Q: What does r²SCAN give for a random solid solution of B0.967Cr0.033As in F-43m, No. 216?
A: The formation energy from the elements is -0.1 eV per atom.

Q: What does r²SCAN give for HfCoGa5 in P4/mmm?
A: The zz component of the Hf electric-field-gradient tensor in its principal axis system is -8.01 ×10²¹ V/m², the EFG asymmetry parameter η at the Hf site is 0.00, the magnitude of CQ(Hf) is 653 MHz, the maximum hafnium nuclear quadrupole resonance (NQR) frequency is 140 MHz, the zz component of the Co electric-field-gradient tensor in its principal axis system is 0.34 ×10²¹ V/m² and the EFG asymmetry parameter η at the Co site is 0.00.

Q: What does HSE give for a complex of an yttrium substitutional on calcium and a vacancy on the calcium sublattice in cubic CaF2?
A: The complex binding energy (Fermi level in the middle of the gap, energy cost of separating the pair) is 1.05 eV.

Task: estimate the r2SCAN with HSE06's opening result for an a-SiO2/largely crystalline HfO2 stack with a dipole layer of 75% U/25% Be oxide (remark: a learned potential made the glass).
Answer: calculated band gap Eg of the slab 2.678 eV

Task: estimate the r²SCAN result for BaSr7Ca5 in Imm2.
Answer: density of states at the Fermi energy 0.96 per eV per atom

Task: estimate the MACE-MPA-0 (machine-learned potential) result for CdCsMg3P3 in Pmm2, No. 25.
Answer: V/N 26 Å3/atom

Q: What does HSE give for the (10-10) surface of hexagonal BaAl2O4 in P63 (ending in O over 2 Al, from the bulk band edges)?
A: The CBM depth below vacuum is 1.9 eV.

Task: estimate the r2SCAN+rVV10 with HSE06 band edges result for CoSi2(111)/single-layer antimonene (remark: this method failed a lab check: a barrier's change between two contacts, against spectra).
Answer: electron injection barrier 1.05 eV and hole injection barrier 0.418 eV

Task: estimate the r2SCAN and r2SCAN+rVV10 result for AgGeInTe4 in I-4, No. 82.
Answer: highest longitudinal-optic (LO) polar mode frequency 234 cm⁻¹

Task: estimate the r2SCAN+rVV10 result for Au2BaGeS3Se in P1, No. 1.
Answer: Ba 5p orbital occupancy per atom 6.0, VBM-referenced center of mass of the occupied Ba 5p partial DOS -13.43 eV, Au 5d orbital occupancy per atom 9.6, VBM-referenced center of mass of the occupied Au 5d partial DOS -3.66 eV, Ge 4s orbital occupancy per atom 1.2 and VBM-referenced center of mass of the occupied Ge 4s partial DOS -10.79 eV

Task: estimate the r2SCAN+U result for a Fe4Mg3O24V6(010) slab in P-1, No. 2 (top layer O (out of FeO3), then FeO2 (out of FeO3) and V).
Answer: O surface-atom displacement along the outward normal, referenced to the slab center -0.14 Å

Task: estimate the r²SCAN result for Y2Au15In2 in R-3m.
Answer: formation energy from the elements -0.3 eV per atom

Task: estimate the SevenNet-l3i5 (machine-learned potential) result for CaPtZnAl2 in I4mm.
Answer: bulk modulus B 77 GPa

Task: estimate the r2SCAN+rVV10 result for the (10-10) surface of Cd5Te4S in P3m1.
Answer: surface energy σ 0.3 J/m2

Task: estimate the r2SCAN with HSE06 band edges result for a vacancy on the phosphorus sublattice in AlCa3P3 in Pnma, No. 62 (site 4c at 0.24 0.25 0.63) (remark: further charges may be stable).
Answer: unpaired electron count at charge +3 0.00, unpaired electron count at charge +2 1 and unpaired electron count at charge +1 0.00

Q: What does r2SCAN+rVV10 give for the Hf2Ge(101)/YCu5(10-10) interface?
A: The work of separation is 3.09 J/m2, the shortest nearest-neighbour distance across the interface is 2.28 Å and the contact potential is -0.865 eV.

Q: What does HSEsol give for Lu5N6Sc in C2/m, No. 12?
A: The calculated band gap is 0.7 eV.

Q: What does r2SCAN+SOC give for HfN5Nb4 in I4/m, No. 87?
A: The formation energy from the elements is -1.4 eV per atom.

Task: estimate the r²SCAN result for Cu4FePd5 in P4/mmm, No. 123.
Answer: worst-axis resistivity scaling figure of merit ρ0 × λ 16.1 ×10⁻¹⁶ Ω m² and degree of transport spin polarisation 52 %

Task: estimate the the Boltzmann equation for a metal (r2SCAN, scaled by Ziman's formula, with PBEsol's spin-orbit correction) result for Th5As4Te in R-3m (spin-orbit: if heavy).
Answer: phonon contribution to the resistivity at 77 K from Ziman's formula with the r2SCAN functional and any spin-orbit coupling (SOC) correction 7.58 micro-ohm cm

Q: What does r2SCAN+rVV10 give for C10H24Mn2O14 in P-1, No. 2?
A: The splitting between the top valence band and the next same-spin band is 0.31 eV.

Task: estimate the r²SCAN result for NaCeBe2H8 in R-3.
Answer: E_hull 0.0 meV/atom, cohesive energy (E_coh) 2.97 eV per atom and density ρ 2.66 g/cm³

Task: estimate the r2SCAN+rVV10 result for Bi2CeK3S6 in C2/m, No. 12.
Answer: magnetic moment per atom 0.1 Bohr magnetons per atom

Q: What does SevenNet-0 (machine-learned potential) give for CuHf4Zn in P4/mmm, No. 123 (remark: without LO-TO splitting)?
A: The highest optical phonon frequency at Γ is 145 cm⁻¹.